Computed values

[HSE06 + spin-orbit coupling] In2AgAsSe2 (space group I-4m2): electron effective mass along the lightest direction = 0.064 mₑ, maximum electron effective mass m*_e,max over all directions = 0.078 mₑ, electron density-of-states effective mass = 0.062 mₑ, CB effective density of states at 300 K = 3.9e+17 cm⁻³, hole mass = 0.60 mₑ, hole effective mass along the lightest direction = 0.53 mₑ